Computed values

Task: estimate the r2SCAN result for tetragonal Ca4RhP [P4/mmm].
Answer: energy above the hull (EAH) 81 meV/atom, crystal binding energy relative to isolated atoms 3.53 eV per atom, total density of states (TDOS) at EF 0.63 per eV per atom, bare Sommerfeld coefficient 8.88 mJ/(mol K²) and crystallographic density Dx 2.99 g/cm3

Task: estimate the r2SCAN result for cubic Li3Tl [Fm-3m].
Answer: energy above the hull (EAH) 0.0 meV/atom, crystal binding energy relative to isolated atoms 1.96 eV per atom, total density of states (TDOS) at EF 0.36 per eV per atom, bare Sommerfeld coefficient 3.44 mJ/(mol K²), crystallographic density Dx 5.11 g/cm3 and formation energy E_f calculated with spin–orbit coupling (SOC) -0.290 eV per atom

Task: estimate the r2SCAN result for trigonal Zr3CN2 [P-3m1].
Answer: energy above the hull (EAH) 14 meV/atom, crystal binding energy relative to isolated atoms 7.37 eV per atom, total density of states (TDOS) at EF 0.30 per eV per atom, bare Sommerfeld coefficient 4.26 mJ/(mol K²) and crystallographic density Dx 7.00 g/cm3

Task: estimate the PBEsol+DMFT result for the cubic VMn2As(110) surface [Fm-3m] (t_film = 16.0 Å).
Answer: electronic heat capacity coefficient 13.276 mJ/(mol K²)

Task: estimate the r2SCAN result for orthorhombic Rh6Zn5B [Immm].
Answer: energy above the hull (EAH) 83 meV/atom, crystal binding energy relative to isolated atoms 4.22 eV per atom, total density of states (TDOS) at EF 0.43 per eV per atom, bare Sommerfeld coefficient 12.2 mJ/(mol K²) and crystallographic density Dx 10.39 g/cm3

Task: estimate the r2SCAN result for orthorhombic Sr2Pt2Au [Immm].
Answer: energy above the hull (EAH) 18 meV/atom, crystal binding energy relative to isolated atoms 4.56 eV per atom, total density of states (TDOS) at EF 0.32 per eV per atom, bare Sommerfeld coefficient 3.75 mJ/(mol K²), crystallographic density Dx 10.64 g/cm3 and formation energy E_f calculated with spin–orbit coupling (SOC) -0.849 eV per atom

Task: estimate the r2SCAN result for CeMg12 [I4/mmm].
Answer: energy above the hull (EAH) 0.0 meV/atom, crystal binding energy relative to isolated atoms 1.93 eV per atom, total density of states (TDOS) at EF 0.40 per eV per atom, bare Sommerfeld coefficient 12.3 mJ/(mol K²) and crystallographic density Dx 2.29 g/cm3

Task: estimate the r2SCAN result for cubic AgCo2Te4 [Fd-3m].
Answer: energy above the hull (EAH) 10 meV/atom, crystal binding energy relative to isolated atoms 3.19 eV per atom, total density of states (TDOS) at EF 0.35 per eV per atom, bare Sommerfeld coefficient 5.74 mJ/(mol K²), crystallographic density Dx 7.42 g/cm3 and formation energy E_f calculated with spin–orbit coupling (SOC) -0.136 eV per atom